First-principles data

intermetallic Mg8Au2In3 in Cmmm, No. 65 by r²SCAN → width of the hyperbolic frequency range 0.00 eV, mean ε2 over 800–2500 nm (interband only, no Drude term) 48
calcium lanthanum selenide Ca2LaSe3 in Immm, No. 71 by r²SCAN+rVV10 → width of the hyperbolic frequency range 0.00 eV, mean ε2 over 800–2500 nm (interband only, no Drude term) 1.1
intermetallic Y3ZnIn2 in P4/mmm, No. 123 by r²SCAN → width of the hyperbolic frequency range 0.00 eV, mean ε2 over 800–2500 nm (interband only, no Drude term) 26
YMgZr2 in P4mm by r²SCAN → width of the hyperbolic frequency range 0.00 eV, mean ε2 over 800–2500 nm (interband only, no Drude term) 41
yttrium palladium phosphide YPd4P2 in Cmmm, No. 65 by r²SCAN → width of the hyperbolic frequency range 0.00 eV, mean ε2 over 800–2500 nm (interband only, no Drude term) 35
ordered Mg1.5Zn1.5Ag in Pmmm, No. 47 by r²SCAN → width of the hyperbolic frequency range 0.00 eV, mean ε2 over 800–2500 nm (interband only, no Drude term) 43
intermetallic CaAg2Zn4 in I4/mmm, No. 139 by r²SCAN → width of the hyperbolic frequency range 0.00 eV, mean ε2 over 800–2500 nm (interband only, no Drude term) 44
SrRh2Al3 in Cmcm by r²SCAN → width of the hyperbolic frequency range 0.00 eV, mean ε2 over 800–2500 nm (interband only, no Drude term) 39
intermetallic Ag2Sn in I4/mmm, No. 139 by r²SCAN → width of the hyperbolic frequency range 0.00 eV, mean ε2 over 800–2500 nm (interband only, no Drude term) 26
intermetallic In7Sn5 in Pmm2, No. 25 by r²SCAN → width of the hyperbolic frequency range 0.00 eV, mean ε2 over 800–2500 nm (interband only, no Drude term) 74
Ca8Cu3In4N5 in Immm by r²SCAN → width of the hyperbolic frequency range 0.58 eV, mean ε2 over 800–2500 nm (interband only, no Drude term) 6.4
intermetallic Mg4Ag5Au in C2/m, No. 12 by r²SCAN → width of the hyperbolic frequency range 0.00 eV, mean ε2 over 800–2500 nm (interband only, no Drude term) 21
intermetallic Ba2Ag3Zn4Sn in P-4m2, No. 115 by r²SCAN → width of the hyperbolic frequency range 0.00 eV, mean ε2 over 800–2500 nm (interband only, no Drude term) 43
As2GeLa6Se3 in C2/m, No. 12 by r²SCAN+rVV10 → width of the hyperbolic frequency range 0.00 eV, mean ε2 over 800–2500 nm (interband only, no Drude term) 2.2
GeTe2Ti6 in P-62m, No. 189 by r²SCAN → width of the hyperbolic frequency range 0.00 eV, mean ε2 over 800–2500 nm (interband only, no Drude term) 41
intermetallic SrMg4In in Pmma, No. 51 by r²SCAN → width of the hyperbolic frequency range 0.00 eV, mean ε2 over 800–2500 nm (interband only, no Drude term) 38
SrRuO3 (SRO) in R-3c, No. 167 by r²SCAN → width of the hyperbolic frequency range 0.00 eV, mean ε2 over 800–2500 nm (interband only, no Drude term) 3.1
S5Sc7Si in Cmcm, No. 63 by r²SCAN → width of the hyperbolic frequency range 0.00 eV, mean ε2 over 800–2500 nm (interband only, no Drude term) 30
strontium palladium indium germanide Sr2Pd4InGe3 in P-4m2, No. 115 by r²SCAN → width of the hyperbolic frequency range 0.00 eV, mean ε2 over 800–2500 nm (interband only, no Drude term) 38
intermetallic AgIn2Ga2 in P4/mbm, No. 127 by r²SCAN → width of the hyperbolic frequency range 0.00 eV, mean ε2 over 800–2500 nm (interband only, no Drude term) 81
SrIrZn in Imma by r²SCAN → width of the hyperbolic frequency range 0.00 eV, mean ε2 over 800–2500 nm (interband only, no Drude term) 38
intermetallic Sr2Zn3 in Cmcm, No. 63 by r²SCAN → width of the hyperbolic frequency range 0.00 eV, mean ε2 over 800–2500 nm (interband only, no Drude term) 30
Ca2Cu7Al12 in P-3 by r²SCAN → width of the hyperbolic frequency range 0.00 eV, mean ε2 over 800–2500 nm (interband only, no Drude term) 56
Ba3AuIn in Fmmm by r²SCAN → width of the hyperbolic frequency range 0.00 eV, mean ε2 over 800–2500 nm (interband only, no Drude term) 30